Simulation summary

We ran r2SCAN on trigonal ordered Ba$_{0.5}$Sr$_{0.5}$AuIn [P-3m1] and found that its interband ε$_2$ at 0.5 eV is 24, its interband ε$_2$ at 0.75 eV is 31, its interband ε$_2$ at 1 eV is 21, its interband ε$_2$ at 1.25 eV is 22, its interband ε$_2$ at 1.5 eV is 20 and its interband ε$_2$ at 2 eV is 12.
When monoclinic Zr$_2$Pd$_2$Ga$_3$ [C2/m] is calculated with r2SCAN, the interband ε$_2$ at 3 eV is 14 and the interband ε$_2$ at 5 eV is 9.9.